Simulation summary

[DFT-r2SCAN] B8P6SbAs [Amm2], -2.4% uniaxial strain along [001]: hole effective mass m_h* harmonically averaged over directions = 0.308 mₑ, elastic strain energy = 6.883 meV/atom, uniaxial stress (tension positive) = -7.133 GPa
[DFT-r2SCAN] Mg2Pd3P2 [No. 12]: color coordinate L* = 74, CIELAB a* (+ red, − green) = -1, CIELAB b* = 7, CIELAB chroma C* = 7
[DFT-r2SCAN] FeAuAl2 [P4/mmm]: magnitude of m_s(Fe) with SOC = 1.48 Bohr magnetons
[DFT-r2SCAN] Sn3Si2O(PO4)6 [No. 148]: bulk modulus B = 62 GPa
[r2SCAN with spin–orbit coupling] Hf2TiNi4Sb4 [No. 121] (remark: The undoped crystal's own electrons and holes change the coefficient by 10 μV/K or more up to 10¹⁸ per cm³ at 600 K and up to 10¹⁹ at 900 K, and the second set's often at heavier doping and lower temperature too. Those values hang on the gap, and on giving electrons and holes the same relaxation time. HSE06 gives these bands a gap of 0.73 eV): Seebeck coefficient S (undoped, DOS scattering, 300 K) = 343 μV/K, Seebeck coefficient S (undoped, DOS scattering, 600 K) = 184 μV/K, Seebeck coefficient S (undoped, DOS scattering, 900 K) = 57 μV/K
[r2SCAN+rVV10 with HSE06 band edges] Cm AlGa3N4(010) [wurtzite (11-20)] on P4mm BaTiO3(110): ΔE_v (AlGa3N4 relative to BaTiO3) = 1.83 eV, ΔE_c (AlGa3N4 relative to BaTiO3) = 2.27 eV
[DFT-r2SCAN] AgCuAl2S4 [No. 121], at a temperature of 300 K: median mean free path of heat-carrying phonons = 18 nm, median phonon group velocity (heat-carrying modes) = 2.7 km/s, median lifetime of the phonons responsible for heat conduction = 6.5 ps
[DFT-r2SCAN] Ba2CdIrO6 [Fm-3m]: magnitude of m_s(Ir) with SOC = 1.09 Bohr magnetons, magnitude of m_s(O) with SOC = 0.17 Bohr magnetons
[r2SCAN+rVV10] LaCu2 (10-10)/Zn2SnO4 (010) [spinel (110)] stack (remark: this method failed a lab check: work of separation): work of separation per unit area = 3.58 J/m^2
[DFT-r2SCAN] Y2ZrRh3 [No. 164]: ε″ (interband, 0.5 eV) = 72, ε″ (interband, 0.75 eV) = 35, ε″ (interband, 1 eV) = 26, ε″ (interband, 1.25 eV) = 20, ε″ (interband, 1.5 eV) = 17, ε″ (interband, 2 eV) = 12
[r2SCAN+rVV10] KPbScBr6 [P-31c]: Bader volume averaged over K sites = 22.1 Å3, Bader volume averaged over Pb sites = 25.5 Å3, Bader volume averaged over Sc sites = 10.4 Å3, Bader volume averaged over Br sites = 41.5 Å3
[r2SCAN+rVV10] AgS2O6F2 [P-1]: Bader volume averaged over Ag sites = 15.2 Å3, Bader volume averaged over S sites = 3.7 Å3, Bader volume averaged over O sites = 15.7 Å3, Bader volume averaged over F sites = 14.9 Å3
[DFT-r2SCAN] HfTiIr4Ga2 [No. 65]: mean separation ⟨d⟩ between hafnium and its 12 closest neighbors = 2.796 angstrom
[r2SCAN+rVV10] barium phosphide [No. 164]: formation enthalpy = -1.2 eV per atom [experiment: Ba3P2 (phase not stated): formation enthalpy -118 kcal/mol (298 K)]
[r2SCAN+rVV10] BiGe5Te4 [No. 139]: ε″ (interband, 3 eV) = 8.2, ε″ (interband, 5 eV) = 1.1
[r2SCAN+U+rVV10] rokühnite (FeCl2·2H2O): principal component of the electric field gradient at the hydrogen site = 3.70 ×10²¹ V/m², H quadrupolar asymmetry parameter η_Q = 0.14, magnitude of the H quadrupole coupling constant = 0.256 MHz, highest H NQR frequency = 0.201 MHz, principal component of the electric field gradient at the chlorine site = 3.63 ×10²¹ V/m², Cl quadrupolar asymmetry parameter η_Q = 0.84
[DFT-r2SCAN] Nb4W2Mo3 [No. 164]: signed distance to the hull of all other phases (positive above) = -7 meV/atom, E_coh per atom = 6.62 eV per atom, N(E_F) = 0.49 per eV per atom
[DFT-r2SCAN] Sc2Rh3Al [No. 65]: bulk modulus B = 167 GPa
[r2SCAN+rVV10] Li3Y3TiTe8 [No. 166]: atomic volume = 29 A^3/atom
[DFT-r2SCAN] MnPF [No. 2]: root-mean-square displacement of Mn along one axis at 298 K = 0.109 angstrom, root-mean-square displacement of P along one axis at 298 K = 0.105 angstrom, root-mean-square displacement of F along one axis at 298 K = 0.121 angstrom
[r2SCAN+rVV10] PtTe2 (0001)/Cu3AsS4 (010) stack (remark: this method failed a lab check: work of separation): work of separation per unit area = 0.364 J/m^2
[DFT-r2SCAN] SrFeIO6 [P312]: m_e* = 3.10 mₑ
[MACE-MPA-0 (machine-learned potential)] K2TaBiO6 [Fm-3m]: lowest ω_opt(Γ) (< 0 if imaginary) = 88.92 cm⁻¹
[DFT-HSE06] SrMnOSe [No. 11]: electronic part of the relative permittivity (ε_el) = 4.29, n = 2.07, birefringence δ = 0.173, reflectivity below the band gap = 0.122, optical polarizability = 11.1 Å³ per formula unit
[r2SCAN+rVV10] HgBeTe2 [No. 26]: average Hg Bader charge = 0.16 e, average Be Bader charge = 1.55 e, average Te Bader charge = -0.86 e
[DFT-HSE06] CdHgS2 [No. 115], (100) surface plane, 10.4 Å thick layer: theoretical band-gap energy = 1.8 eV
[r2SCAN and r2SCAN+rVV10] TiO(IO3)2 [No. 36] (remark: signs depend on the cell's orientation): linear electro-optic coefficient r33 = 25.2 pm/V, linear electro-optic coefficient r13 = 7.64 pm/V, linear electro-optic coefficient r51 = 3.84 pm/V, linear electro-optic coefficient r23 = 2.08 pm/V, linear electro-optic coefficient r42 = 1.20 pm/V
[DFT-r2SCAN] Li4Y3BiSe8 [R-3m]: m*_DOS (electrons) = 1.0 mₑ, electron effective density of states (Nc) at room temperature = 2.6e+19 cm⁻³, ΔE to next CB = 0.00 eV, m_h = 0.73 mₑ, effective hole mass for density of states calculations = 2.3 mₑ, effective density of states at the valence band edge at room temperature = 8.6e+19 cm⁻³
[r2SCAN+rVV10] MgSe2 [No. 166]: calculated density = 4.12 g/cc, E_coh per atom = 3.28 eV per atom
[HSE06 with spin–orbit coupling] In0.3125Ga0.6875As/In0.875Ga0.125P on InP(001): ΔE_c (In0.875Ga0.125P relative to In0.3125Ga0.6875As) = 0.290 eV, ΔE_v (In0.3125Ga0.6875As relative to In0.875Ga0.125P) = 0.466 eV, theoretical energy gap of In0.3125Ga0.6875As = 0.589 eV, theoretical energy gap of In0.875Ga0.125P = 1.345 eV
[r2SCAN+U] NiCr3(SO4)6 [No. 146]: stiffness matrix element C11 = 110 GPa, stiffness matrix element C12 = 21.2 GPa, stiffness matrix element C13 = 46.1 GPa, stiffness matrix element C33 = 107 GPa, stiffness matrix element C44 = 48.5 GPa, stiffness matrix element C14 = -7.5 GPa
[DFT-r2SCAN] TiAg9 [C2/m]: atomic volume = 17 A^3/atom